{"formula": "Nb4YbSr2O8Te", "sg": "P2_1/m", "xc": "DFT-PBEsol", "volume of the conventional unit cell (32 atoms) [Å³]": 478.1}
{"formula": "Bi4AgRh3Ba2", "sg": "P-4m2", "xc": "r2SCAN+rVV10", "volume of the conventional unit cell [Å³]": 255.2, "number of formula units Z": 1}
{"formula": "In3Mg", "sg": "I4/mmm", "xc": "PET-OMAD-S (machine-learned potential)", "volume of the conventional unit cell (Z = 2) [Å³]": 191.2, "volume per atom [Å³]": 23.90}
{"formula": "Ga4Ir3Co", "sg": "I4/mmm", "xc": "DFT (r2SCAN)", "volume of the conventional unit cell [Å³]": 215.5, "number of formula units Z": 2}
{"formula": "Hf3Si", "sg": "P4_2/n", "xc": "DFT (r2SCAN)", "volume of the conventional unit cell [Å³]": 633.3, "number of formula units Z": 8}
{"formula": "CuAgSi4P6", "sg": "Cm", "xc": "SevenNet-0 (machine-learned potential)", "volume of the conventional unit cell [Å³]": 451.9, "number of formula units Z": 2, "volume per atom [Å³]": 18.83}
{"formula": "HfRaSe3", "sg": "P6_3/mmc", "xc": "DFT (r2SCAN)", "volume of the conventional unit cell (Z = 2) [Å³]": 295.3, "volume per atom [Å³]": 29.53}
{"formula": "SnLa2MgO6", "sg": "R-3", "xc": "MACE-MPA-0 (machine-learned potential)", "volume of the conventional unit cell (hexagonal axes, Z = 3) [Å³]": 394.3}
{"formula": "InSc3La4O12", "sg": "P-1", "xc": "DFT-PBEsol", "volume of the conventional unit cell (20 atoms) [Å³]": 266.2}
{"formula": "Pt2GeSi", "sg": "Pm", "xc": "DFT-PBE", "volume of the conventional unit cell [Å³]": 187.9, "number of formula units Z": 3}
{"formula": "RhLuLiSb", "sg": "Imm2", "xc": "SevenNet-0 (machine-learned potential)", "volume of the conventional unit cell (8 atoms) [Å³]": 142.7}
{"formula": "Ba3GeO", "sg": "Imma", "xc": "DFT (r2SCAN)", "volume of the conventional unit cell [Å³]": 620.1, "number of atoms in the cell": 20, "volume per atom [Å³]": 31.01}
{"formula": "Sc2BiLaO6", "sg": "Pmn2_1", "xc": "MACE-MPA-0 (machine-learned potential)", "volume of the conventional unit cell [Å³]": 271.7, "number of formula units Z": 2}
{"formula": "TaKS3", "sg": "Pm-3m", "xc": "DFT-PBE", "volume of the conventional unit cell (5 atoms) [Å³]": 114.0}
{"formula": "Sr3GeO", "sg": "Pnma", "xc": "HSEsol", "volume of the conventional unit cell (Z = 4) [Å³]": 499.2}
{"formula": "IrCr5", "sg": "P4/mmm", "xc": "MACE-MPA-0 (machine-learned potential)", "volume of the conventional unit cell (Z = 1) [Å³]": 74.62, "volume per atom [Å³]": 12.44}
{"formula": "CdK4As2", "sg": "R-3m", "xc": "DFT (LDA)", "volume of the conventional unit cell (hexagonal axes) [Å³]": 741.6, "number of formula units Z": 3}
{"formula": "ordered In0.75Ga0.25P", "sg": "P-43m", "xc": "hybrid DFT (HSE06)", "volume of the conventional unit cell [Å³]": 194.2, "number of atoms in the cell": 8}
{"formula": "Ga4In3BN8", "sg": "P3m1", "xc": "GFN1-xTB (tight binding)", "volume of the conventional unit cell (16 atoms) [Å³]": 215.0}
{"formula": "ordered In1.5Al0.5NP", "sg": "Pm", "xc": "DFT (r2SCAN)", "volume of the conventional unit cell (8 atoms) [Å³]": 165.9}
{"formula": "HgLu2S4", "sg": "P-1", "xc": "DFT (r2SCAN)", "volume of the conventional unit cell (7 atoms) [Å³]": 179.5, "volume per atom [Å³]": 25.65}
{"formula": "SnIn2GeSe4", "sg": "P2/m", "xc": "DFT (r2SCAN)", "volume of the conventional unit cell [Å³]": 199.6, "number of formula units Z": 1}
{"formula": "CuCdPt2O6", "sg": "Cmmm", "xc": "r2SCAN+rVV10", "volume of the conventional unit cell [Å³]": 226.4, "number of formula units Z": 2}
{"formula": "Pt2YSb", "sg": "P6_3/mmc", "xc": "DFT-PBEsol", "volume of the conventional unit cell (8 atoms) [Å³]": 158.7}